Computed values

Compound, Space group, System, Functional, Remark, Result
Mn5 Sn3 Zr2, "I4/mmm, no. 139", -, r2SCAN meta-GGA, -, mass per unit volume 7.13 g cm⁻³; E_hull (compound itself excluded from the hull) 18 meV per atom; cohesive energy 3.99 eV/atom; density of states at the Fermi level 0.49 per eV per atom
Al3 Ga1 N4, "P4̄3m, no. 215", "neutral v_Al, μ_Al at the Al-rich limit", r2SCAN meta-GGA, -, defect formation energy 9.40 eV
Mg3 O4 Zn1, "Cm, no. 8", "N_O, Wyckoff position 2a (0.3, 0, 0.3)", HSE06 hybrid DFT, -, (2+/+) charge transition level above the VBM 0.64 eV; (2+/+) charge transition level below the CBM 3.68 eV; (+/0) charge transition level above the VBM 0.73 eV; (+/0) charge transition level below the CBM 3.60 eV; (0/-) charge transition level above the VBM 2.44 eV; (0/-) charge transition level below the CBM 1.88 eV
Ac1 Cd1 F8 Na2, "Pmmm, no. 47", -, r2SCAN meta-GGA, -, net spin magnetic moment including spin–orbit interaction 1.00 μB per formula unit
I1 Li1 O6 Pd1, "P3̄1c, no. 163", -, r2SCAN meta-GGA, -, calculated direct band gap 2.08 eV; calculated fundamental gap including spin–orbit effects 2.07 eV
SrCu2Sb2, I4/mmm, -, r2SCAN meta-GGA, -, unscreened Drude plasma frequency ħω_p 3.41 eV; minimum unscreened plasma energy over polarizations 3.26 eV; first (lowest) plasmon energy 13.44 eV; solar absorptance of an opaque sample 52 %; spectral width of the hyperbolic regime 0.00 eV
Pd3 Sc2 Sn2, "R3m, no. 160", -, r2SCAN meta-GGA, -, volume 19.2 Å³/atom
HfNCl/GaS van der Waals heterostructure, -, -, r2SCAN+rVV10 with HSE06 band edges, this method failed a lab check: barrier for holes, valence band discontinuity ΔE_v (positive if higher in GaS) 0.673 eV
SrGe(BO3)2, R-3, -, r2SCAN meta-GGA, -, "root mean square atomic displacement (Sr, ∥ c, 298 K) 0.076 angstrom; r.m.s. amplitude of thermal vibration of Sr transverse to the c-axis at T = 298 K 0.088 angstrom; root mean square atomic displacement (Ge, ∥ c, 298 K) 0.072 angstrom; r.m.s. amplitude of thermal vibration of Ge transverse to the c-axis at T = 298 K 0.056 angstrom; root mean square atomic displacement (B, ∥ c, 298 K) 0.079 angstrom; r.m.s. amplitude of thermal vibration of B transverse to the c-axis at T = 298 K 0.065 angstrom"
Ag1 In1 S1 Se1, "Cc, no. 9", "Sr_Ag, in the growth limit that most favours this defect", r2SCAN+rVV10 with HSE06 band edges, -, midgap formation energy 1.06 eV
"tetragonal Ba₂PbO₄(110) on top of cubic Si(110), fit 2", -, -, r2SCAN+rVV10, -, work of interfacial separation 2.44 J/m^2; shortest interatomic distance across the interface 1.61 angstrom; interface dipole (ID) -0.815 eV
Ag1 Cd1 Cu1 Se4 Si1, "I4̄, no. 82", electrons, HSE06 + SOC, -, "S (900 K, doping 1e+18 cm⁻³) -391 μV K⁻¹; S (900 K, doping 1e+19 cm⁻³) -204 μV K⁻¹; S (900 K, doping 1e+20 cm⁻³) -76 μV K⁻¹"